DFT results

At the DFT-r2SCAN level, monoclinic Mn3Bi2Se2 (C2/m) shows a nearest-neighbour bond length d(Mn–Se) of 2.46 Å and a nearest-neighbour bond length d(Mn–Bi) of 2.95 Å. According to DFT-r2SCAN, tetragonal YMg2ZrAu4 (P4/mmm) has a nearest-neighbour bond length d(Mg–Au) of 2.87 Å, a nearest-neighbour bond length d(Zr–Au) of 2.87 Å and a nearest-neighbour bond length d(Y–Au) of 3.01 Å. According to DFT-r2SCAN, Mn4CoNi3Ge4 (Pm) has a nearest-neighbour bond length d(Co–Ge) of 2.33 Å, a nearest-neighbour bond length d(Ni–Ge) of 2.33 Å and a nearest-neighbour bond length d(Mn–Ge) of 2.56 Å. According to r2SCAN+rVV10, rhombohedral Li4Pm3TmTe8 (R-3m) has a nearest-neighbour bond length d(Li–Te) of 3.03 Å, a nearest-neighbour bond length d(Tm–Te) of 3.06 Å and a nearest-neighbour bond length d(Pm–Te) of 3.13 Å. At the DFT-r2SCAN level, TbOF (R-3m) shows a nearest-neighbour bond length d(Tb–O) of 2.27 Å and a nearest-neighbour bond length d(Tb–F) of 2.43 Å. At the DFT-r2SCAN level, hexagonal Gd3CoAl3Ge2 (P-62m) shows a nearest-neighbour bond length d(Co–Al) of 2.63 Å, a nearest-neighbour bond length d(Al–Ge) of 2.77 Å and a nearest-neighbour bond length d(Gd–Co) of 2.79 Å. At the r2SCAN+rVV10 level, tetragonal AgBeCl4 (I-4) shows a nearest-neighbour bond length d(Be–Cl) of 2.03 Å and a nearest-neighbour bond length d(Ag–Cl) of 2.46 Å. According to DFT-r2SCAN, monoclinic Ag2ZnGa8 (C2/m) has a nearest-neighbour bond length d(Ag–Ga) of 2.64 Å, a NN Ga–Ga separation of 2.65 Å and a nearest-neighbour bond length d(Zn–Ga) of 2.70 Å. According to r2SCAN+rVV10, monoclinic C4H6ClN3Zn (P21/c) has a nearest-neighbour bond length d(C–H) of 1.09 Å, a nearest-neighbour bond length d(C–N) of 1.32 Å, a nearest-neighbour bond length d(Zn–N) of 2.00 Å and a nearest-neighbour bond length d(Zn–Cl) of 2.21 Å. According to r2SCAN+rVV10, triclinic C32H16GeI4N8 (P-1) has a nearest-neighbour bond length d(C–H) of 1.08 Å, a nearest-neighbour bond length d(C–N) of 1.31 Å, a NN C–C separation of 1.39 Å, a nearest-neighbour bond length d(Ge–N) of 1.95 Å, a nearest-neighbour bond length d(Ge–I) of 2.76 Å and a NN I–I separation of 2.80 Å. At the DFT-r2SCAN level, monoclinic TlCuPS3 (P21/c) shows a nearest-neighbour bond length d(P–S) of 2.02 Å, a nearest-neighbour bond length d(Cu–S) of 2.20 Å and a nearest-neighbour bond length d(Tl–S) of 3.17 Å. At the r2SCAN+rVV10 level, monoclinic LaAgMgTe3 (P21/m) shows a nearest-neighbour bond length d(Ag–Te) of 2.80 Å, a nearest-neighbour bond length d(Mg–Te) of 2.89 Å and a nearest-neighbour bond length d(La–Te) of 3.23 Å.